1. PoO$_2$ (Fm$\bar{3}$m), Po-site Zr (Zr$_{\mathrm{Po}}$), in the growth that favours it most: r2SCAN with HSE06 band edges (remark: further charges may be stable) defect formation energy with E$_F$ halfway between the VBM and CBM 0.57 eV
2. calcium phosphide CaP (P$\bar{6}$2m), P-site S (S$_{\mathrm{P}}$), site 4h at 1/3 2/3 0.2, in the growth that favours it most: r2SCAN with HSE06 band edges (remark: further charges may be stable) defect formation energy with E$_F$ halfway between the VBM and CBM 0.94 eV
3. rutile ZnF$_2$, Zn-site Sc (Sc$_{\mathrm{Zn}}$), in the growth that favours it most: r2SCAN with HSE06 band edges (remark: further charges may be stable) defect formation energy with E$_F$ halfway between the VBM and CBM -1.20 eV
4. rutile SnO$_2$, native O interstitial (O$_{\mathrm{i}}$), in the growth that favours it most: r2SCAN with HSE06 band edges defect formation energy with E$_F$ halfway between the VBM and CBM 3.71 eV
5. LaSiBO5 (P31), B on Si's site, in the growth that favours it most: r2SCAN with HSE06 band edges defect formation energy with E$_F$ halfway between the VBM and CBM -0.55 eV
6. langasite-type La$_3$Ga$_5$SnO$_{14}$, antisite Ga on the Sn sublattice (Ga$_{\mathrm{Sn}}$), in the growth that favours it most: r2SCAN with HSE06 band edges (remark: By its imaginary polar vibration the perfect crystal would distort at 0 K, and these numbers are for the undistorted form) defect formation energy with E$_F$ halfway between the VBM and CBM 0.24 eV
7. ErCuS2 (Pnma), Cu vacancy, in the growth that favours it most: r2SCAN with HSE06 band edges defect formation energy with E$_F$ halfway between the VBM and CBM -0.23 eV
8. half-Heusler NbRuSb, H interstitial defect (H$_{\mathrm{i}}$), in the growth that favours it most: r2SCAN with HSE06 band edges defect formation energy with E$_F$ halfway between the VBM and CBM 1.19 eV
9. magnesium hafnium nitride MgHfN$_2$ (I4$_1$/amd), Hf-site Al (Al$_{\mathrm{Hf}}$), in the growth that favours it most: r2SCAN with HSE06 band edges defect formation energy with E$_F$ halfway between the VBM and CBM 1.87 eV
10. cadmium zinc sulfide CdZnS$_2$ (Pmc2$_1$), Cd-site In (In$_{\mathrm{Cd}}$), in the growth that favours it most: r2SCAN with HSE06 band edges (remark: further charges may be stable) defect formation energy with E$_F$ halfway between the VBM and CBM -0.30 eV
11. Li$_4$InAsO$_6$ (C2), O-site F (F$_{\mathrm{O}}$), site 4c at 0.22 0.01 0.73, in the growth that favours it most: r2SCAN with HSE06 band edges defect formation energy with E$_F$ halfway between the VBM and CBM 0.39 eV
12. magnesium cadmium sulfide MgCd$_2$S$_3$ (Imm2), vacancy on the Cd sublattice (V$_{\mathrm{Cd}}$), in the growth that favours it most: r2SCAN with HSE06 band edges (remark: further charges may be stable) defect formation energy with E$_F$ halfway between the VBM and CBM 2.26 eV